Within r2SCAN+rVV10, hexagonal Y2TcRuI (yttrium technetium ruthenium iodide) [#186] is found to have a theoretical density of 6.62 g cm⁻³, a cohesion energy of 5.30 eV per atom and a density of states at the Fermi level of 0.518 per eV per atom.
Within DFT (r2SCAN), orthorhombic Ag2PbBr4 (silver lead bromide) [#65] is found to have an enthalpy of formation of -0.69 eV per atom.